DFT results

HSE06 predicts that a random solid solution of Cu₀.₅Ag₀.₅AlTe₂ (space group I4̄2d) has a gap from the valence-band maximum to the conduction-band edge at zone-boundary k = (0.5, 0.5, 0) of 2.45 eV and an Ec(k ≈ (0.06, 0, 1)) − E_VBM of 2.61 eV.
r2SCAN with HSE06 band edges gives Zn on Al's site in CuZn2AlS4 (space group I-42m) (in the growth that favours it most) (remark: further charges may be stable) a ΔHf (EF = E_VBM + Eg/2) of -0.16 eV.
r2SCAN+U predicts that monoclinic CrNb₂O₆ (space group C2/m) has a dE_g/dP of -32.8 meV/GPa, a calculated volume deformation potential of the band gap aV of 3.87 eV, a volume scaling exponent of the magnetic moment of 0.03 and a bulk modulus of 118 GPa.
r2SCAN+rVV10 gives triclinic C₁₂H₁₂Cl₄N₂O₂Pu (space group P1̄) a calculated Eg^dir of 1.54 eV and a calculated band gap in the presence of spin-orbit coupling of 1.45 eV.
r2SCAN+rVV10 shifted to the HSE06 gap predicts that monoclinic C₁₆H₁₄Br₂CuN₂O₄ (space group C2/c) has a calculated absorption onset energy minus bandgap of 0.17 eV, a photon energy at which the direct absorption coefficient reaches 10 μm⁻¹ of 3.57 eV, a coefficient of direct absorption for 589 nm light of 0.00 per μm and an ideal PCE at 0.5 μm absorber thickness (direct transitions only) of 2.9 %.
r2SCAN+rVV10 gives orthorhombic SrIBr (strontium bromide iodide) (space group Pnma) a net magnetization of 0.00 μB per atom.
r2SCAN+rVV10 predicts that tetragonal Ag₂Br₅Na₃ (space group I4/mmm) has an Ag-site Vzz of -0.52 ×10²¹ V/m² and a silver electric field gradient (EFG) asymmetry parameter of 0.00.
r2SCAN predicts that rhombohedral AgF₆Ra (space group R3̄m) has an average volume of silver atoms by Bader partitioning of 11.1 Å3, an average volume of radium atoms by Bader partitioning of 26.1 Å3 and an average volume of fluorine atoms by Bader partitioning of 14.6 Å3.